First-principles data

[HISS] As1 Ga1 In1 Sb1 (space group I2₁2₁2₁, orthorhombic): calculated band gap E_g = 0.58 eV
[HSE06] Al5 Ir4 Ti1(110) slab (space group P4/mmm, tetragonal), 4.2 Å film: electronic DOS in a window of about ±0.2 eV centered on the Fermi energy = 0.462 states/eV per atom
[r2SCAN] Co8 Rh1(100) slab (space group I4/mmm, tetragonal), 11.2 Å film: electronic DOS in a window of about ±0.2 eV centered on the Fermi energy = 0.759 states/eV per atom, spin polarization near E_F = -66.68 %, highest spin moment of any atom = 2.178 μ_B
[r2SCAN] Ni3Sn-type LaAl₃ (space group P6₃/mmc, hexagonal): interband part of Im ε(ω) at a photon energy of 0.5 eV = 31, interband part of Im ε(ω) at a photon energy of 0.75 eV = 33, interband part of Im ε(ω) at a photon energy of 1 eV = 41, interband part of Im ε(ω) at a photon energy of 1.25 eV = 35, interband part of Im ε(ω) at a photon energy of 1.5 eV = 38, interband part of Im ε(ω) at a photon energy of 2 eV = 30
[HSE06 with spin–orbit coupling] ordered CaSe₀.₂S₀.₈ (space group C2/m, monoclinic), hole-type charge carriers: Seebeck coefficient at 900 K and a carrier concentration of 1e+18 cm⁻³ = 665 uV/K, Seebeck coefficient at 900 K and a carrier concentration of 1e+19 cm⁻³ = 468 uV/K, Seebeck coefficient at 900 K and a carrier concentration of 1e+20 cm⁻³ = 278 uV/K, Seebeck coefficient at 900 K and a carrier concentration of 1e+21 cm⁻³ = 122 uV/K
[r2SCAN] Ni1 Rh1 V1 Zn1 (space group P4mm, tetragonal): interband part of Im ε(ω) at a photon energy of 3 eV = 24, interband part of Im ε(ω) at a photon energy of 5 eV = 8.8
[r2SCAN] Cu1 Pt1 Rh2 (space group I-4m2, tetragonal): electronic DOS at the Fermi energy = 0.75 per eV per atom
[r2SCAN+rVV10] Ba1 Se4 Si1 Sn1(100) slab (space group P2₁/m, monoclinic), terminated by 2 Se over Si, from the bulk band edges: surface electron affinity = 3.35 eV
[r2SCAN+rVV10] Ni1 O2 Rb3 (space group P4₂/mnm, tetragonal): magnetic moment at the Ni site = 0.82 μ_B, magnetic moment at the O site = 0.10 μ_B
[PBEsol+DMFT] rock-salt NbC (space group Fm-3m), +1.6% biaxial strain in the (110) plane: largest lasting magnetic moment of any d shell in the paramagnetic regime = 0.088 μ_B, maximum instantaneous local moment of a d shell = 1.655 μ_B, quasiparticle mass renormalization = 1.060
[r2SCAN with spin–orbit coupling] As1 Cu1 Pt1 S2 (space group Cmc2₁, orthorhombic) (remark: The undoped crystal's own electrons and holes change the coefficient by 10 μV/K or more up to 10²⁰ per cm³ at 300 K, up to 10²⁰ at 600 K and up to 10²¹ at 900 K, and the second set's often at heavier doping and lower temperature too. Those values, of which some even have their sign reversed, hang on the overlap, and on giving electrons and holes the same relaxation time. r2SCAN can close a real gap. HSE06 gives these bands a gap of 0.43 eV): intrinsic σ/τ along the a axis at 300 K = 7.3 ×10¹⁸ per Ω m s, intrinsic σ/τ along the a axis at 600 K = 11 ×10¹⁸ per Ω m s, intrinsic σ/τ along the a axis at 900 K = 17 ×10¹⁸ per Ω m s, conductivity-to-relaxation-time ratio (undoped, b direction, 300 K) = 3.9 ×10¹⁸ per Ω m s, conductivity-to-relaxation-time ratio (undoped, b direction, 600 K) = 5.9 ×10¹⁸ per Ω m s, conductivity-to-relaxation-time ratio (undoped, b direction, 900 K) = 9.0 ×10¹⁸ per Ω m s
[TM] Hf5Se9Te (space group P3m1), +2% biaxial strain in the (0001) plane: electronic DOS in a window of about ±0.4 eV centered on the Fermi energy = 0.176 states/eV per atom
[MACE-MPA-0 (machine-learned potential)] PtNiCuAl3 (space group P4mm) (remark: without LO-TO splitting): highest Γ-point phonon frequency = 329 1/cm
[r2SCAN+rVV10] P42/mnm RuO2(100) on Fd-3m Bi2Sn2O7(110) (remark: this method failed a lab check: work of separation): interfacial work of separation = 0.88 J m-2
[HSE06] PmTm3S6 (space group P21/m) (remark: 4f levels left out): calculated E_g (direct) = 1.81 eV
[r2SCAN+rVV10] Ac1 Cu3(101) slab (space group Pnma, orthorhombic): specific surface energy = 1.13 J m-2